Zr4Rh4BiSb3 (P-43m, no. 215)
functional: DFT-LDA
CBM effective mass: 1.71 mₑ

Ba8SbP4 (C2/m)
functional: r2SCAN+rVV10
principal EFG component V_zz at the Sb site: -15.3 ×10²¹ V/m²
η_Q(Sb): 0.14
magnitude of the Sb quadrupole coupling constant: 201 MHz
highest zero-field quadrupole resonance frequency of the Sb nuclei: 60.0 MHz

SrIn2SnO6 (R3, no. 146)
functional: HSE06 hybrid DFT
lattice parameter a: 5.604 Å
cell parameter along the c axis: 14.90 Å
crystallographic density D_x: 6.536 g/cm^3
avg. NN distance r_NN: 2.125 Å
mean bond length at the In site for 6-fold coordination: 2.198 Å

LiHg2AlSe4 (I-4, no. 82)
functional: SevenNet-l3i5 (machine-learned potential)
formation energy per atom: -0.64 eV atom⁻¹

BaYAgSe3 (Cmcm), K on Ba's site
functional: r2SCAN+rVV10 with HSE06 band edges
(-/0) defect level above the top of the valence band: 0.03 eV
(-/0) defect level below the bottom of the conduction band: 2.04 eV

Ca3GeN3 (R-3, no. 148)
functional: r2SCAN with the gap of HSE06, with independent particles
thin-film extinction coefficient (k) at λ = 193 nm: 1.23
Re(ñ) of the film at 193 nm: 2.15

La2Be2GeO7 (P-421m, no. 113)
functional: r2SCAN meta-GGA
dimensionless Fröhlich coupling strength for electrons: 2.18
electron polaron binding energy: 148 meV
effective mass of the electron polaron: 0.87 mₑ
hole Fröhlich coupling constant: 4.61
polaron binding energy E_p (holes): 326 meV
hole polaron effective mass: 8.3 mₑ

pyrite-type PtP2, silicon on the phosphorus site, in the growth regime where the defect forms most readily
functional: r2SCAN with HSE06 band edges
formation energy (charge 0, Fermi level at VBM): 0.83 eV
formation energy (charge -1, Fermi level at VBM): 0.83 eV

SrBi2O4 (C2/m, no. 12)
functional: r2SCAN+rVV10
per-axis rms displacement of Sr atoms from equilibrium at 0 K: 0.042 Å
per-axis rms displacement of Bi atoms from equilibrium at 0 K: 0.033 Å
per-axis rms displacement of O atoms from equilibrium at 0 K: 0.064 Å

Sr2CuAsN (P21/m, no. 11)
functional: r2SCAN meta-GGA
magnitude of the As quadrupole coupling constant: 105 MHz
highest zero-field quadrupole resonance frequency of the As nuclei: 56.0 MHz
principal EFG component V_zz at the N site: -1.77 ×10²¹ V/m²
η_Q(N): 0.16
magnitude of the N quadrupole coupling constant: 0.876 MHz
highest zero-field quadrupole resonance frequency of the N nuclei: 0.692 MHz

Sn4TeS3 (Pm, no. 6)
functional: r2SCAN meta-GGA
powder d_eff: 123 pm/V
largest nonlinear optical coefficient d with fundamental and second harmonic polarised in the same direction: 206 pm/V
Miller's rule coefficient Δ: 0.043 pm/V

Zr5Sb3Se (P63/mcm, no. 193)
functional: r2SCAN meta-GGA
Zr 4d PDOS at E_F (states/eV/Zr atom): 0.90
Sb 5s PDOS at E_F (states/eV/Sb atom): 0.017
Sb 5p PDOS at E_F (states/eV/Sb atom): 0.14
Se 4p PDOS at E_F (states/eV/Se atom): 0.13